Simulation summary

r2SCAN meta-GGA predicts that Na2SnF6 (space group P4_2/mnm, tetragonal) (temperature: 300 K) has a third-order force as a percentage of the second-order force for classical thermal displacements of 21, a percentage contribution of four-phonon processes to the scattering of heat-carrying phonons of 22 and a coherences' conductivity κC as a percentage of total lattice thermal conductivity of 20. r²SCAN+U predicts that BiCoRuO6 (space group P312, trigonal) (temperature: 300 K) has a third-order force as a percentage of the second-order force for classical thermal displacements of 16, a percentage contribution of four-phonon processes to the scattering of heat-carrying phonons of 8 and a coherences' conductivity κC as a percentage of total lattice thermal conductivity of 6. r²SCAN+rVV10 predicts that Ca4BiSbO (space group I4mm, tetragonal) (temperature: 300 K) has a third-order force as a percentage of the second-order force for classical thermal displacements of 16, a percentage contribution of four-phonon processes to the scattering of heat-carrying phonons of 23 and a coherences' conductivity κC as a percentage of total lattice thermal conductivity of 10. r2SCAN meta-GGA gives CaGe(BO3)2 (space group R-3, rhombohedral) (temperature: 300 K) a third-order force as a percentage of the second-order force for classical thermal displacements of 12, a percentage contribution of four-phonon processes to the scattering of heat-carrying phonons of 4 and a coherences' conductivity κC as a percentage of total lattice thermal conductivity of 2. r2SCAN meta-GGA gives SrZn(SeO4)2 (space group R-3, rhombohedral) (temperature: 300 K) a third-order force as a percentage of the second-order force for classical thermal displacements of 15, a percentage contribution of four-phonon processes to the scattering of heat-carrying phonons of 19 and a coherences' conductivity κC as a percentage of total lattice thermal conductivity of 33. r2SCAN meta-GGA predicts that SrMn2As2 (space group I4/mmm, tetragonal) (temperature: 600 K) has a third-order force as a percentage of the second-order force for classical thermal displacements of 29, a percentage contribution of four-phonon processes to the scattering of heat-carrying phonons of 27 and a coherences' conductivity κC as a percentage of total lattice thermal conductivity of 9. r²SCAN+rVV10 gives Ca6Se5 (space group C2/m, monoclinic) (temperature: 300 K) a third-order force as a percentage of the second-order force for classical thermal displacements of 19 and a percentage contribution of four-phonon processes to the scattering of heat-carrying phonons of 8. r2SCAN meta-GGA gives Ca2YSbO6 (space group R-3) (at 300 K) a third-order force as a percentage of the second-order force for classical thermal displacements of 14, a percentage contribution of four-phonon processes to the scattering of heat-carrying phonons of 12 and a coherences' conductivity κC as a percentage of total lattice thermal conductivity of 13. r2SCAN meta-GGA gives chalcopyrite BeSiAs2 (space group I-42d) (at 300 K) a third-order force as a percentage of the second-order force for classical thermal displacements of 15, a percentage contribution of four-phonon processes to the scattering of heat-carrying phonons of 14 and a coherences' conductivity κC as a percentage of total lattice thermal conductivity of 0.00. r²SCAN+U predicts that FeAs2O6 (space group C2/m, monoclinic) (temperature: 300 K) has a third-order force as a percentage of the second-order force for classical thermal displacements of 11, a percentage contribution of four-phonon processes to the scattering of heat-carrying phonons of 4 and a coherences' conductivity κC as a percentage of total lattice thermal conductivity of 1. r²SCAN+rVV10 gives ordered Hg0.5Zn0.5Te (space group Pmn2_1, orthorhombic) (temperature: 300 K) a third-order force as a percentage of the second-order force for classical thermal displacements of 25, a percentage contribution of four-phonon processes to the scattering of heat-carrying phonons of 36 and a coherences' conductivity κC as a percentage of total lattice thermal conductivity of 7. r²SCAN+rVV10 gives ZnAl2TeSe3 (space group P1) (at 600 K) a third-order force as a percentage of the second-order force for classical thermal displacements of 25, a percentage contribution of four-phonon processes to the scattering of heat-carrying phonons of 14 and a coherences' conductivity κC as a percentage of total lattice thermal conductivity of 2.